First-principles data

Task: estimate the r²SCAN+rVV10 result for HfTaTeSSe2 in Pm, #6 ((1,1) superlattice).
Answer: average nearest-neighbor distance around S (CN = 3) 2.523 Å and average nearest-neighbor distance around Te (CN = 3) 2.823 Å

Q: What does r²SCAN with HSE06 band edges give for the point defect v_{Ag} in Ag3AuSeS in I213, #199 (Wyckoff site 12b, x = 0.86, y = 0, z = 0.25, growth conditions minimizing the defect formation energy)?
A: The midgap formation energy is 0.20 eV.

Task: estimate the DFT (r2SCAN) result for κ-Zr9Mo4S.
Answer: Bader partial charge averaged over Zr sites 0.78 e, Bader partial charge averaged over Mo sites -1.32 e and Bader partial charge averaged over S sites -1.73 e

Q: What does DFT (r2SCAN) give for Y4Co2InGa3 in Cm, #8 (-1.5% [010] uniaxial strain)?
A: The average DOS within approximately ±0.2 eV of the Fermi level is 0.734 states/eV per atom.

Task: estimate the DFT-PBEsol result for the (130) surface of NdRhIn2 in Cmcm.
Answer: E_surf 1.06 J m-2

Task: estimate the r²SCAN+U result for SrCu3Zr4O12 in Im-3, #204.
Answer: quadrupole asymmetry parameter for zirconium 0.00, size of the Zr NMR quadrupolar coupling CQ 1.13 MHz, maximum zirconium nuclear quadrupole resonance (NQR) frequency 0.339 MHz, O-site Vzz 4.36 ×10²¹ V/m², quadrupole asymmetry parameter for oxygen 0.12 and size of the O NMR quadrupolar coupling CQ 2.70 MHz

Q: What does r²SCAN+rVV10 with HSE06 band edges give for Ba3As2O8(0001) on top of Sr3V2O8(0001)?
A: The VBM of Ba3As2O8 relative to Sr3V2O8 is -0.405 eV and the CBM of Ba3As2O8 relative to Sr3V2O8 is 0.632 eV.

Q: What does r²SCAN+rVV10 with HSE06 band edges give for the point defect Sn_{Sb} in LaSbS2Br2 in P21/c, #14 (crystallographic site 4e, x/a = 0.23, y/b = 0.66, z/c = 0.95) (remark: further charges may be stable)?
A: The charge-state transition level (−/+) referenced to the VBM is 0.96 eV and the charge-state transition level (−/+) under the CBM is 2.03 eV.

Task: estimate the DFT-PBEsol result for fergusonite LaNbO4 in C2/c (-1% biaxial strain in the (010) plane).
Answer: E(ε) − E(0) 2.313 meV atom⁻¹ and average in-plane stress (tensile positive) -2.754 GPa

Q: What does PBEsol+SOC give for Sc3AlO in Pm-3m, #221?
A: The calculated band gap is 0.00 eV.

Q: What does DFT (r2SCAN) give for NbRu6Al5 in Immm, #71?
A: The room-temperature resistivity is 19.0 μΩ·cm.

Q: What does DFT (r2SCAN) give for KMnRuO6 in P312, #149?
A: The magnetic moment per atom is 0.00 μB/atom.

Task: estimate the r²SCAN+rVV10 result for C4H4Li2O6 in C2221, #20.
Answer: Li-site Vzz -0.102 ×10²¹ V/m², quadrupole asymmetry parameter for lithium 0.84, size of the Li NMR quadrupolar coupling CQ 0.098 MHz and maximum lithium nuclear quadrupole resonance (NQR) frequency 0.055 MHz

Q: What does r²SCAN+U shifted to the HSE06 gap give for NaV4O8 in Cm, #8?
A: The refractive index at 58° from [001] at a wavelength of 589 nm is 2.02, the RI at 589 nm (along b) is 2.37 and the n (λ = 589 nm, E at 15° to a) is 3.07.

Q: What does DFT (r2SCAN) give for Ti4Co5Ni in P4/mmm, #123?
A: The bare Drude plasma energy is 2.65 eV, the minimum principal-axis bare plasma energy ħω_p,min is 1.79 eV, the energy of the lowest plasmon mode is 15.37 eV, the solar absorptance of an opaque sample is 46 %, the T_vis of a 10 nm film is 17 % and the width of the energy range where the principal components of Re ε differ in sign is 0.00 eV.

Q: What does r²SCAN+rVV10 give for C32H24Cl2Cu2N4O6 in P-1, #2?
A: The ΔEf is -0.23 eV/atom.